We ran PET-OMat-S (machine-learned potential) on monoclinic Be1 Cd3 S1 Te3 (Cm) and found that its unit-cell volume is 474.1 Å³ and its number of atoms in the cell is 16.

We ran PET-OMat-S (machine-learned potential) on V3Si (Pm-3m) and found that its cell volume (4 atoms) is 52.74 Å³.

We ran r²SCAN on orthorhombic As1 V2 (Cmce) and found that its unit cell volume (24 atoms) is 350.6 Å³ and its volume per atom is 14.61 Å³.

When trigonal Br1 Eu2 O2 (P-3m1) is calculated with r²SCAN, the unit cell volume is 100.9 Å³ and the number of formula units Z is 1.

We ran GGA-PBE on monoclinic BaBiO3 (C2/m) and found that its unit cell volume is 350.9 Å³ and its number of formula units Z is 4.

When tetragonal Au4 In2 Na1 (I4/mmm) is calculated with MS2, the unit cell volume (Z = 2) is 278.6 Å³.

When rhombohedral As1 Bi3 In4 (R3m) is calculated with optPBE-vdW, the unit cell volume (hexagonal axes, 24 atoms) is 908.9 Å³ and the volume per atom is 37.87 Å³.

When Li3N (Pm-3m) is calculated with vdW-DF-cx, the unit cell volume is 60.00 Å³ and the number of atoms in the cell is 4.

When rhombohedral Br1 Ca2 N1 (R3m) is calculated with GGA-PBEsol, the unit-cell volume (hexagonal axes, Z = 3) is 239.6 Å³.

We ran GGA-PBE on alpha-KNH2 and found that its volume of the conventional unit cell is 112.4 Å³ and its number of formula units Z is 2.

When hexagonal Bi1 Cl4 Tl1 Zr2 (P-6m2) is calculated with r2SCAN+rVV10, the unit-cell volume is 201.0 Å³, the number of atoms in the cell is 8 and the volume per atom is 25.12 Å³.

We ran rev-vdW-DF2 on monoclinic Ca1 O5 Si1 Sn1 (C2/c) and found that its cell volume (32 atoms) is 395.8 Å³.

When trigonal Ga2 Mn2 Si1 (P-3m1) is calculated with r²SCAN (remark: doubtful), the cell volume (5 atoms) is 72.71 Å³ and the volume per atom is 14.54 Å³.

When trigonal Al3 O14 Si2 Ta1 Zn3 (P321) is calculated with r²SCAN, the cell volume V (Z = 1) is 244.5 Å³.

When trigonal S1 Se2 Zn3 (P3m1) is calculated with DFT-LDA, the unit cell volume is 124.5 Å³ and the number of formula units Z is 1.

When hexagonal C1 Hf1 S1 Zr1 (P-6m2) is calculated with MS-B86bl, the unit cell volume is 121.1 Å³ and the number of formula units Z is 2.

When ScZrTi2P2 (I4mm) is calculated with HSE, the cell volume is 196.2 Å³, the number of atoms in the cell is 12 and the volume per atom is 16.35 Å³.

We ran r²SCAN on ScNiGe3 (Cmmm) and found that its volume of the unit cell is 336.0 Å³, its number of atoms in the cell is 20 and its volume per atom is 16.80 Å³.

We ran GGA-PBEsol on orthorhombic Al1 Ga1 In1 Sb3 (Pmm2) and found that its unit cell volume (Z = 2) is 367.8 Å³ and its volume per atom is 30.65 Å³.

When monoclinic H3 Na1 S2 (C2/m) is calculated with r2SCAN+rVV10, the unit cell volume is 509.5 Å³ and the number of formula units Z is 4.

When Bi3(TeO6)(BO3) (P63) is calculated with HSE, the volume of the conventional unit cell (Z = 2) is 398.2 Å³ and the volume per atom is 14.22 Å³.

We ran SevenNet-0 (machine-learned potential) on orthorhombic Ge3 Si2 Sn1 (Imm2) and found that its unit cell volume (Z = 2) is 288.9 Å³ and its volume per atom is 24.07 Å³.

We ran r²SCAN on Sc6Ga2B (Fm-3m) and found that its cell volume V (Z = 4) is 727.9 Å³.

We ran PET-OMat-S (machine-learned potential) on Zr2CoIn8 (P4/mmm) and found that its unit cell volume is 241.5 Å³ and its number of formula units Z is 1.